DFT results

## Al2GeSb2SiO12 (space group Cmm2)
r2SCAN+rVV10 results
electrons' distance to the next band at their edge: 1.62 eV
holes' least distance to the next band, among the states near their edge: 0.52 eV
hole mass in the lightest direction: 1.26 mₑ
hole mass in the heaviest direction: 2.19 mₑ
distance from the holes' edge to the other spin's: 0.00 eV
holes' distance to the next band at their edge: 0.76 eV